Calculated properties

Na2ScSbS4 (P2/m) / PBEsol / unit cell volume (8 atoms): 168.4 Å³ / volume per atom: 21.05 Å³
SrLaN4 (C2) / r²SCAN+SOC / unit cell volume (12 atoms): 179.7 Å³ / volume per atom: 14.97 Å³
GaInP2 (Pmm2) / r2SCAN / conventional cell volume: 75.85 Å³ / number of formula units Z: 1
kagome-staircase V2Ni3O8 / vdW-DF-cx / cell volume V (Z = 4): 539.2 Å³
scheelite-type WBaO4 (I41/a) / PET-OMAD-S (machine-learned potential) / cell volume: 396.9 Å³ / number of formula units Z: 4 / volume per atom: 16.54 Å³
AlMg (Fd-3m) / r2SCAN / unit cell volume: 301.3 Å³ / number of atoms in the cell: 16 / volume per atom: 18.83 Å³
Cr3La2Si (P63/mmc) / PBEsol / unit cell volume (Z = 2): 219.1 Å³ / volume per atom: 18.26 Å³
Au5SbS4 (P-1) / r²SCAN+rVV10 / volume of the conventional unit cell: 922.0 Å³ / number of formula units Z: 4
SnHfSO3 (Cm) / SevenNet-l3i5 (machine-learned potential) / conventional cell volume (Z = 4): 355.7 Å³
InSb3STe5 (Cm) / rVV10 / volume of the unit cell: 648.5 Å³ / number of atoms in the cell: 20
PbB6O4N4 (C2) / r2SCAN / unit cell volume: 322.8 Å³ / number of formula units Z: 2
ordered YGa0.5Al0.5N2 (P3m1) / MACE-MPA-0 (machine-learned potential) / unit cell volume (16 atoms): 236.1 Å³
SbTe4 (P4/mcc) / PBEsol / cell volume (10 atoms): 319.4 Å³ / volume per atom: 31.94 Å³
MgSiP2 (R-3m) / PBEsol / volume of the unit cell (hexagonal axes, 12 atoms): 196.6 Å³
ordered GaAs0.6Sb0.4 (I-4m2) / PBEsol / unit-cell volume (20 atoms): 499.0 Å³
hexagonal MgB2 / r²SCAN+rVV10 / cell volume (Z = 1): 28.55 Å³
Sc4S3 (Cmmm) / r2SCAN / volume of the conventional unit cell (14 atoms): 269.3 Å³ / volume per atom: 19.24 Å³
cinnabar-type HgTe / PBEsol / volume of the unit cell: 179.8 Å³ / number of atoms in the cell: 6
monoclinic ZnAs2 / r²SCAN+rVV10 / volume of the unit cell (24 atoms): 550.6 Å³ / volume per atom: 22.94 Å³
ordered In0.5Ga0.25Al0.25Sb (P3m1) / MACE-MPA-0 (machine-learned potential) / unit cell volume: 263.2 Å³ / number of atoms in the cell: 8 / volume per atom: 32.91 Å³
NiCoIrMo (Pmmm) / PBE / unit-cell volume (Z = 1): 51.17 Å³
Sc2In3YSb6 (P3m1) / LDA / volume of the conventional unit cell (Z = 1): 317.1 Å³ / volume per atom: 26.43 Å³
Sc4ZnMgSe8 (F-43m) / MACE-MPA-0 (machine-learned potential) / cell volume: 1396 Å³ / number of formula units Z: 4
Hf5C4N (C2/m) / PET-OMat-S (machine-learned potential) / cell volume V (20 atoms): 247.3 Å³
Ca3B2O6 (R-3c) / r2SCAN / volume of the unit cell (hexagonal axes, Z = 6): 758.3 Å³
NiS2 (P-3m1) / vdW-DF-cx / unit cell volume: 44.39 Å³ / number of atoms in the cell: 3
InNiRhY (Imm2) / SG4 / cell volume V: 137.5 Å³ / number of atoms in the cell: 8
V8Pt (I4/mmm) / MACE-MPA-0 (machine-learned potential) / cell volume V: 244.3 Å³ / number of formula units Z: 2
AlZnPt2Ca2 (Ibam) / r2SCAN / unit-cell volume: 497.8 Å³ / number of formula units Z: 4 / volume per atom: 20.74 Å³
FeSrNC2 (P4/mmm) / PBE / cell volume (5 atoms): 63.28 Å³
TaAm3NaO6 (R-3c) / r2SCAN / unit-cell volume (hexagonal axes): 932.6 Å³ / number of formula units Z: 6
Zr4CN3 (R-3m) / PBEsol / unit cell volume (hexagonal axes): 289.4 Å³ / number of formula units Z: 3